[r²SCAN+rVV10] triclinic HgWI6 (space group P-1): unit cell volume (Z = 6) = 1880 Å³, volume per atom = 39.16 Å³
[PET-MAD-S 1.6 (machine-learned potential)] AgC2N3 (space group Pnma): unit cell volume (Z = 4) = 350.4 Å³
[rigid-ion Morse (force field)] SnSi2O6 (space group C2): unit cell volume = 266.9 Å³, number of formula units Z = 2
[r2SCAN meta-GGA] cubic CaYCu4 (space group F-43m): unit cell volume = 407.6 Å³, number of formula units Z = 4
[SCAN] LuGa3 (space group Pm-3m): cell volume (Z = 1) = 71.00 Å³
[HSE06 hybrid DFT] AgCuI2 (space group P-4m2): volume of the unit cell (4 atoms) = 128.2 Å³
[r2SCAN meta-GGA] monoclinic Be2Mn2Al3Rh5Se16 (space group P2/m): cell volume (28 atoms) = 562.5 Å³
[GGA-PBEsol] tetragonal TiNbRu6 (space group P4/mmm): volume of the conventional unit cell = 112.2 Å³, number of formula units Z = 1
[r2SCAN meta-GGA] Nb3Re4Al2 (space group I4/mmm): cell volume V (Z = 2) = 280.6 Å³
[r²SCAN+rVV10] triclinic NaNbBr2Cl6 (space group P-1): unit cell volume (Z = 1) = 284.0 Å³
[DFT-LDA] ScBN2 (space group P-6m2): volume of the conventional unit cell = 41.34 Å³, number of atoms in the cell = 4, volume per atom = 10.34 Å³
[PET-OMAD-S (machine-learned potential)] rhombohedral ordered Sc0.8Ga0.2N (space group R-3m): unit-cell volume (hexagonal axes, 30 atoms) = 323.4 Å³
[MACE-MPA-0+D3(BJ) (machine-learned potential)] monoclinic hafnium germanate (space group P21/m): cell volume V (12 atoms) = 134.8 Å³
[r2SCAN meta-GGA] orthorhombic TiNbAl2 (space group Cmmm): conventional cell volume (8 atoms) = 130.9 Å³
[r2SCAN meta-GGA] tetragonal Ba9In4 (space group I4/m): volume of the unit cell (26 atoms) = 1192 Å³
[r²SCAN+rVV10] PbSnCl2F4 (space group Cm): conventional cell volume (Z = 2) = 304.5 Å³, volume per atom = 19.03 Å³